{"formula": "K2NiP", "sg": "P-6m2", "xc": "r2SCAN", "cell volume V (Z = 1) [Å³]": 113.0}
{"formula": "Zr2TiRe8Al", "sg": "P3m1", "xc": "MACE-MPA-0 (machine-learned potential)", "cell volume V (12 atoms) [Å³]": 201.8}
{"formula": "Sc4Zr2In2ON", "sg": "I4/mmm", "xc": "LDA", "cell volume V (20 atoms) [Å³]": 336.3}
{"formula": "Hf5Pd14", "sg": "P4/m", "xc": "r2SCAN", "cell volume V [Å³]": 310.5, "number of formula units Z": 1}
{"formula": "La2SbTe", "sg": "R3m", "xc": "HSE06", "cell volume V (hexagonal axes) [Å³]": 417.5, "number of formula units Z": 3}
{"formula": "NiAl2", "sg": "Fm-3m", "xc": "LDA", "cell volume V [Å³]": 174.5, "number of atoms in the cell": 12}
{"formula": "cubic ZrN", "xc": "r2SCAN", "cell volume V [Å³]": 96.17, "number of atoms in the cell": 8, "volume per atom [Å³]": 12.02}
{"formula": "In3Al3Sb2PAs3", "sg": "P31m", "xc": "PET-OMat-S+D3(BJ) (machine-learned potential)", "cell volume V [Å³]": 324.4, "number of atoms in the cell": 12}
{"formula": "Cu2CdSiS2Se2", "sg": "C2", "xc": "r2SCAN", "cell volume V (16 atoms) [Å³]": 330.6}
{"formula": "Ni2ZrO4", "sg": "P-4m2", "xc": "r2SCAN+U", "cell volume V (77 atoms) [Å³]": 876.3, "volume per atom [Å³]": 11.38}
{"formula": "Pb3CdSe2Te2", "sg": "C2/m", "xc": "PET-OMAD-S (machine-learned potential)", "cell volume V [Å³]": 467.3, "number of formula units Z": 2}
{"formula": "In5AlNAs5", "sg": "Cm", "xc": "PBEsol", "cell volume V [Å³]": 591.4, "number of atoms in the cell": 24}
{"formula": "TaRhCo2", "sg": "P4/mmm", "xc": "PBE", "cell volume V (4 atoms) [Å³]": 52.15}
{"formula": "Sr2ZnSi", "sg": "Amm2", "xc": "r2SCAN", "cell volume V [Å³]": 237.8, "number of formula units Z": 2, "volume per atom [Å³]": 29.72}
{"formula": "Sn2GeSiO8", "sg": "I-4", "xc": "PBEsol", "cell volume V [Å³]": 242.1, "number of atoms in the cell": 24}
{"formula": "ScNbSe4", "sg": "P2/m", "xc": "PBE+D3(BJ)", "cell volume V [Å³]": 132.9, "number of formula units Z": 1, "volume per atom [Å³]": 22.14}
{"formula": "Cu2SiS3", "sg": "Imm2", "xc": "HSE06", "cell volume V (12 atoms) [Å³]": 213.7}
{"formula": "Sr4Cl5F3", "sg": "P-43m", "xc": "PBEsol", "cell volume V [Å³]": 284.5, "number of formula units Z": 1}
{"formula": "YAgSi", "sg": "P63mc", "xc": "r2SCAN", "cell volume V [Å³]": 122.9, "number of atoms in the cell": 6}
{"formula": "LiOH", "sg": "P4/nmm", "xc": "BEEF-vdW", "cell volume V (6 atoms) [Å³]": 60.66}
{"formula": "Gd2Rh5CoB2", "sg": "P4/mbm", "xc": "PBE+U", "cell volume V [Å³]": 290.2, "number of atoms in the cell": 20, "volume per atom [Å³]": 14.51}
{"formula": "In5Ga3N8", "sg": "P-4", "xc": "GFN1-xTB (tight binding)", "cell volume V (16 atoms) [Å³]": 246.6}
{"formula": "Li3Ag2F10", "sg": "Cmm2", "xc": "r2SCAN", "cell volume V (30 atoms) [Å³]": 395.7}
{"formula": "SrInClBr2", "sg": "P21/m", "xc": "PET-OMAD-S (machine-learned potential)", "cell volume V (10 atoms) [Å³]": 326.8}